Task: estimate the r²SCAN+D3(BJ) result for BaSr5S3I6 (Cm).
Answer: computed energy band gap 3.3 eV

Q: What does r²SCAN+rVV10 give for Bi3AsTe3 (P21/m)?
A: The linear pressure coefficient of E_g is -106 meV/GPa, the computed ∂E_g/∂(ln V) is 3.00 eV, the computed a_V (lowest direct gap) is 2.12 eV and the bulk modulus −V(∂P/∂V) is 28.2 GPa.